With GGA-PBEsol, we obtain for AgNaSiTe4Zn [#82] a bulk modulus B0 of 37 GPa.
Calculations on Gd2IrRh [#225] with r²SCAN yield a bulk modulus B0 of 120 GPa.
With r²SCAN+rVV10, we obtain for AsScTeZr [#160] a bulk modulus B0 of 97 GPa.
With r²SCAN, we obtain for B2CTh [#166] a bulk modulus B0 of 185 GPa.
With r²SCAN, we obtain for CrFeN2 [#122] a bulk modulus B0 of 193 GPa.
With r²SCAN, we obtain for MgZr3C2 [P63/mmc] a bulk modulus B0 of 114 GPa.
Calculations on CaNi3Sc2 [#123] with GGA-PBEsol yield a bulk modulus B0 of 86 GPa.
With PET-MAD-S 1.6 (machine-learned potential), we obtain for K3Lu3Se4S2 [C2/m] a bulk modulus B0 of 41 GPa.
With CAM-B3LYP, we obtain for Zn2Ge2P2SbAs [P1] a bulk modulus B0 of 73 GPa.
Calculations on B4Co4Lu [#137] with r²SCAN yield a bulk modulus B0 of 243 GPa.
Calculations on Sc8FeGa2 [C2/m] with r²SCAN yield a bulk modulus B0 of 67 GPa.
With r²SCAN+rVV10, we obtain for C13H9BrN2 [#2] a bulk modulus B0 of 13 GPa.
With r²SCAN, we obtain for YbRuSi3 [I4mm] a bulk modulus B0 of 120 GPa.
With r²SCAN, we obtain for B3CuLi3O7 [#2] a bulk modulus B0 of 62 GPa.
Experiment gives GaN (Fm-3m) a bulk modulus of 208 GPa (NaCl type, bulk material, high-pressure phase, high-pressure X-ray diffraction). Calculations on rock-salt gallium mononitride [#225] with HSE06 yield a bulk modulus B0 of 251 GPa.
Calculations on Bi2GeSiTe6 [#157] with rev-vdW-DF2 yield a bulk modulus B0 of 22 GPa.
With r²SCAN, we obtain for BiO6SbSr [#163] a bulk modulus B0 of 92 GPa.
Calculations on Mg3Se2Te2Zn [#25] with r²SCAN yield a bulk modulus B0 of 46 GPa.
Calculations on CuAgAu6 [P4/mmm] with r²SCAN yield a bulk modulus B0 of 147 GPa.
Calculations on La4Mg3Zn [#123] with r²SCAN yield a bulk modulus B0 of 37 GPa.
Calculations on CoSnU [#189] with r²SCAN yield a bulk modulus B0 of 108 GPa.
With SevenNet-l3i5 (machine-learned potential), we obtain for C4Si2Ti5W [#156] a bulk modulus B0 of 206 GPa.
Calculations on Sr6Ni5O15 [P321] with r²SCAN+U yield a bulk modulus B0 of 116 GPa.
With r²SCAN, we obtain for LaMgMnSi2 [I-4m2] a bulk modulus B0 of 78 GPa.
Calculations on C11H13NO [#4] with r²SCAN+rVV10 yield a bulk modulus B0 of 12 GPa.
With r²SCAN, we obtain for InNScZr2 [#123] a bulk modulus B0 of 136 GPa.
Calculations on As2SSc3 [#71] with r²SCAN+rVV10 yield a bulk modulus B0 of 98 GPa.
Calculations on YScMg6 [P-43m] with r²SCAN yield a bulk modulus B0 of 40 GPa.
Calculations on strontium chloride hydroxide [#186] with r²SCAN yield a bulk modulus B0 of 40 GPa.
With r²SCAN, we obtain for GaNTiV [#164] a bulk modulus B0 of 182 GPa.
With r²SCAN, we obtain for CaGe2IrRu [#119] a bulk modulus B0 of 123 GPa.
With r²SCAN, we obtain for Cu2ZnGeTeS3 [Cm] a bulk modulus B0 of 73 GPa.